DFT results

monoclinic Co10FeCu in Cm by PBEsol+DMFT -> electronic heat capacity coefficient 153.5 mJ/(mol K²)
hexagonal CaNi2Pt3 in P6/mmm by r2SCAN meta-GGA -> hull distance 63 meV/atom, E_coh per atom 5.24 eV atom⁻¹, N(E_F) 0.58 per eV per atom, γ_bare 8.22 mJ/(mol K²), ρ 12.54 g cm⁻³, heat of formation with spin-orbit effects included -0.494 eV atom⁻¹
Li2GaAlSe4 in I-4 by r2SCAN meta-GGA -> phonon entropy S_ph(50 K) 30.4 J/(mol K), phonon entropy S_ph(100 K) 84.0 J/(mol K), phonon entropy S_ph(200 K) 176.8 J/(mol K), phonon entropy S_ph(298 K) 244.8 J/(mol K), phonon entropy S_ph(600 K) 376.8 J/(mol K), phonon entropy S_ph(1000 K) 476.8 J/(mol K)
SrAuAl3 in I4mm by r2SCAN meta-GGA -> hull distance 0.0 meV/atom, E_coh per atom 3.74 eV atom⁻¹, N(E_F) 0.35 per eV per atom, γ_bare 4.15 mJ/(mol K²), ρ 5.67 g cm⁻³, heat of formation with spin-orbit effects included -0.557 eV atom⁻¹
MgO by PBEsol, harmonic, at constant volume -> constant-volume heat capacity at 298 K (PBEsol, harmonic approximation) 37.2 J/(mol K) [experimental value: heat capacity 37.15 J/(mol K) (single crystal, 298 K, macrocrystal)]
cubic PtSbS in P213 by r2SCAN meta-GGA -> heat capacity at constant pressure (T = 300 K) 72.3 J/(mol K), specific heat (300 K) 0.207 kJ/(kg K), C_el 0.9 J/(mol K)
tetragonal Ta2Co in I4/mcm by PBEsol+DMFT -> electronic heat capacity coefficient 5.871 mJ/(mol K²)
monoclinic Co3Pt3Cu in Cm, strained +4.5% in shear between [001] and [010] by PBEsol+DMFT -> electronic heat capacity coefficient 123.76 mJ/(mol K²)
tetragonal TaRhPdPt in I-4m2 by r2SCAN meta-GGA -> hull distance 39 meV/atom, E_coh per atom 6.42 eV atom⁻¹, N(E_F) 0.55 per eV per atom, γ_bare 5.20 mJ/(mol K²), ρ 16.09 g cm⁻³, heat of formation with spin-orbit effects included -0.628 eV atom⁻¹
rhombohedral YInSe3 in R3m by r2SCAN+rVV10 -> phonon entropy S_ph(50 K) 29.0 J/(mol K), phonon entropy S_ph(100 K) 77.0 J/(mol K), phonon entropy S_ph(200 K) 148.5 J/(mol K), phonon entropy S_ph(298 K) 195.0 J/(mol K), phonon entropy S_ph(600 K) 280.0 J/(mol K), phonon entropy S_ph(1000 K) 343.5 J/(mol K)
tetragonal CoSb2 in I4/mcm by PBEsol+DMFT -> electronic heat capacity coefficient 8.883 mJ/(mol K²)
orthorhombic Ba4AuZn3 in Pmm2 by r2SCAN meta-GGA -> hull distance 22 meV/atom, E_coh per atom 2.32 eV atom⁻¹, N(E_F) 0.90 per eV per atom, γ_bare 17.04 mJ/(mol K²), ρ 5.64 g cm⁻³, heat of formation with spin-orbit effects included -0.326 eV atom⁻¹